Simulation summary

Li4 N2 Sr1 in I4_1/amd, at 300 K; r2SCAN meta-GGA; lattice thermal conductivity (a) 10 W/(m K); lattice thermal conductivity (b) 10 W/(m K); lattice thermal conductivity (c) 3.6 W/(m K)
cubic NaCl (100)/rhombohedral KBiS2 (10-11); r²SCAN+rVV10 with HSE06 band edges; valence offset (film less substrate) -2.76 eV; conduction offset (film less substrate) 2.24 eV